PBEsol predicts that Au5Si3 (space group Imm2) has a net moment of 0.0 μB/atom. r2SCAN gives Zr4CoRu3 (space group P4/mmm) an interband ε2 (0.5 eV) of 36, an interband ε2 (0.75 eV) of 24, an interband ε2 (1 eV) of 24, an interband ε2 (1.25 eV) of 26, an interband ε2 (1.5 eV) of 25 and an interband ε2 (2 eV) of 21. r²SCAN+rVV10 with HSE06 band edges predicts that germanium on the arsenic site in K3Ag3As2 (space group R-3m) (under the most favorable growth conditions for the defect) has a formation energy with Fermi level in mid gap of 0.91 eV. HSE06 gives V2Ru (space group P4/mmm) a density of states within about 0.2 eV of the Fermi level of 0.488 states/eV per atom. r2SCAN predicts that RbVO2(IO3)2 (space group P-1) (at T = 300 K) has a cubic forces at classical thermal displacements percent of harmonic of 16, a four phonon percent of heat carrying phonons scattering of 12 and a tunnelling percent of conductivity of 30. r2SCAN predicts that Ca2Pd4Ge3 (space group Cmce) has a unscreened plasma energy of free electrons of 4.06 eV, a least unscreened plasma energy over polarisations of 3.92 eV, a lowest plasmon of 13.31 eV, a plasmonic quality −ε1/ε2 at 633 nm of 0.58, a sunlight absorbed by an opaque piece of 37 % and a daylight through a 10 nm film of 38 %. r2SCAN gives ScCo8 (space group I4/mmm) a permittivity at 633 nm (ε1) of -6.1 and a permittivity at 633 nm (ε2) of 23. r2SCAN gives a complex of titanium on the molybdenum site and a molybdenum-site vacancy in 2H-molybdenum(IV) sulfide (space group P63/mmc) a binding energy (positive if they attract) (Ti_Mo(-1) + v_Mo(0) → Ti_Mo–v_Mo(-1)) of 0.77 eV and a binding energy (positive if they attract) (Ti_Mo(-1) + v_Mo(-1) → Ti_Mo–v_Mo(-2)) of 0.46 eV. As measured, CdO (Fm-3m) has a smallest direct gap of 2.35 eV (295 K). revPBE0 gives wurtzite cadmium monoxide (space group P63mc) a calculated smallest direct gap of 1.838 eV. r²SCAN+SOC predicts that holes in gamma-MoC (space group P-6m2) (remark: The undoped crystal's own electrons and holes change the coefficient by 10 μV/K or more up to 10²¹ per cm³ at 300 K, up to 10²¹ at 600 K and up to 10²¹ at 900 K, and the second set's often at heavier doping and lower temperature too. Those values hang on the overlap, and on giving electrons and holes the same relaxation time. r2SCAN can close a real gap. HSE06 gives these bands no gap) has a highest power factor over relaxation time (300 K) of 1.4 ×10¹⁰ W/(m K² s), a highest power factor over relaxation time (600 K) of 5.5 ×10¹⁰ W/(m K² s) and a highest power factor over relaxation time (900 K) of 13 ×10¹⁰ W/(m K² s). r²SCAN+rVV10 predicts that InTi4Te8 (space group R-3m) has a net spin moment (with spin-orbit coupling) of 0.05 μB per formula unit. r²SCAN+rVV10 with HSE06 band edges predicts that Sn on As's site in As2SO6 (space group P21212) has a unpaired electrons (charge +1) of 0.00, a unpaired electrons (charge 0) of 1 and a unpaired electrons (charge -1) of 0.00. r2SCAN gives As3P (space group Pmm2) a resistivity times mean free path along worst axis of 142 ×10⁻¹⁶ Ω m². r2SCAN predicts that Ti4RuBi2 (space group I4/mcm) has a Curie temperature of 119 K and a magnon bandwidth of 294 meV. r2SCAN gives He_i diffusion in zirconium oxide (ZrO2) (monoclinic, charge state 0) (remark: this method missed its lab check) a migration barrier (within the (1 0 0) plane) of 1.62 eV. r2SCAN predicts that LaRuIrP2 (space group I-4m2) has an electrons per atom (filled shells, Ir 5d) of 7.8, a band centre from the Fermi level (filled shells, Ir 5d) of -4.06 eV, an electrons per atom (filled shells, P 3p) of 3.4 and a band centre from the Fermi level (filled shells, P 3p) of -5.06 eV. r2SCAN predicts that InRh4S8 (space group F-43m) has an interband ε2 (3 eV) of 12 and an interband ε2 (5 eV) of 6.1. LDA predicts that the (10-10) surface of MoNi3 (space group P63/mmc) (d_slab = 4.3 Å) has a work function of 4.9 eV. r2SCAN predicts that Ba3YbRuIrO9 (space group P63mc) has a net moment of 0.0 μB/atom. r²SCAN+U gives MgFeP2O7 (space group P-1) (at T = 300 K) a frequency below which heat is carried in 100 nm grains (50%) of 82 cm-1 and a frequency below which heat is carried in 100 nm grains (90%) of 264 cm-1. r²SCAN shifted to the HSE06 gap predicts that Sr3O2(SO4) (space group Cmc21) has a refractive index at 589 nm (along a) of 1.70, a refractive index at 589 nm (along b) of 1.68 and a refractive index at 589 nm (along c) of 1.72. HSE06 gives Sn2PbS2I2 (space group C2/m) a volume of 36 Å³/atom. r²SCAN+rVV10 predicts that Rb2VSe3 (space group C2/m) has a largest spin moment within a sphere of 0.49 μB. r2SCAN gives CaBi2S3O (space group Cm) a mean distance from O to its 3 nearest neighbours of 2.364 Å and a mean distance from S to its 3 nearest neighbours of 2.770 Å.